In4Au3La (space group #123), (100) facet, terminated by half a layer of Au2In2, with LaAuIn2 beneath by r2SCAN => tensile surface stress averaged over directions 1.3 N/m
PtHf4S10 (space group #12) by r2SCAN+D3(BJ) => lattice constant a 21.59 Å, lattice constant b 3.612 Å, lattice constant c 8.611 Å, density 6.264 g/cm³, mean distance to the nearest neighbour 2.496 Å, β of the conventional cell 103.9 °
CoZrP (space group #62) by r2SCAN => permittivity at 633 nm (ε1) 5.4, permittivity at 633 nm (ε2) 24
olivine MnMgGeO4 by HSE06 => electronic permittivity 3.21, refractive index 1.79, birefringence 0.036, reflectance below the gap 0.081, electronic polarisability 8.25 Å³ per formula unit